Simulation summary

Calculations on Au3Cu3Sn2 (space group Amm2) with r2SCAN+D3(BJ) yield a volume of the conventional unit cell of 267.7 Å³ and a number of formula units Z of 2.

Calculations on PrCO (space group C2/m, No. 12) with HSE yield a unit cell volume (Z = 4) of 199.1 Å³.

With r²SCAN, we obtain for Li2SiS2Se (space group Imm2, No. 44) a unit cell volume of 245.3 Å³, a number of atoms in the cell of 12 and a volume per atom of 20.44 Å³.

Calculations on TaWMo2Si8 (space group Pmmm) with optPBE-vdW yield a unit cell volume of 169.4 Å³ and a number of formula units Z of 1.

Calculations on Sc3Pd2Ni (space group P4/mmm) with r²SCAN yield a unit-cell volume (Z = 1) of 102.7 Å³.

Calculations on KAm2Br6 (space group P-31m, No. 162) with r2SCAN+rVV10 yield a conventional cell volume (9 atoms) of 335.8 Å³.

With SevenNet-0 (machine-learned potential), we obtain for InScN2 (space group P3m1) a volume of the conventional unit cell (4 atoms) of 61.07 Å³.

With rev-vdW-DF2, we obtain for Bi4SSe5 (space group Cm, No. 8) a unit cell volume of 570.7 Å³ and a number of formula units Z of 2.

Calculations on Ba3W2O9 (space group R-3m, No. 166) with r²SCAN yield a unit-cell volume (hexagonal axes) of 598.4 Å³ and a number of atoms in the cell of 42.

Calculations on MoOBr (space group F-43m, No. 216) with GGA-PBE (remark: not the ground state) yield a conventional cell volume of 1084 Å³ and a number of formula units Z of 16.

With rev-vdW-DF2, we obtain for Cs3Ag2Cl2Br3 (space group I4/mmm) a unit cell volume of 747.4 Å³ and a number of atoms in the cell of 20.

With HSEsol, we obtain for Ta2PtAl3 (space group R-3m, No. 166) a unit cell volume (hexagonal axes, 18 atoms) of 272.8 Å³.

Calculations on CaPb23O24 (space group Amm2, No. 38) with HSE06+D3 yield a unit cell volume (Z = 2) of 1827 Å³.

With PET-OMat-S (machine-learned potential), we obtain for MgNa2SnS4 (space group I-4, No. 82) (remark: doubtful: it relaxed to a cell whose proportions differ from the given one's by over 8%) a cell volume V of 426.6 Å³ and a number of formula units Z of 2.

Calculations on gamma-VH2 with revPBE yield a volume of the unit cell of 76.26 Å³ and a number of atoms in the cell of 12.

Calculations on Co3Si (space group P63/mmc, No. 194) with DFT-LDA yield a volume of the conventional unit cell (Z = 2) of 78.91 Å³.